First-principles data

strontium molybdenum fluoride (SrMoF6) (space group P-1) by r2SCAN+U => highest phonon frequency 664 cm-1, highest longitudinal phonon frequency at gamma 664 cm-1, mean phonon frequency 267 cm-1, Debye temperature of the mean phonon frequency 512 K, widest phonon gap 133 cm-1, zero point energy 49.6 meV/atom
Mg-Rh-Cu compound Mg2RhCu3 (space group R-3m) by r²SCAN => plasma frequency 5.34 eV, rms Fermi velocity 6.28 ×10⁵ m/s, resistivity times mean free path 11.1 ×10⁻¹⁶ Ω m², lowest plasma frequency 4.97 eV, highest plasma frequency 5.52 eV, resistivity times mean free path along best axis 10.5 ×10⁻¹⁶ Ω m²